hexagonal La2O3 [P-3m1], Y on La's site next to interstitial O by r²SCAN (remark: the host may rearrange around O_i(+2)) => binding energy E$_{b}$ for (Y$_\text{La}$–O$_\text{i}$)$^{••}$ formed from Y$_\text{La}^{×}$ + O$_\text{i}^{••}$ (positive means attraction) 0.70 eV